Simulation summary

Compound, Space group, Functional, Energy of formation [eV per atom]
Co5 Sb5 V4, I-4, r2SCAN meta-GGA, -0.23
As5 Ga1, Pbam, r²SCAN+rVV10, -0.05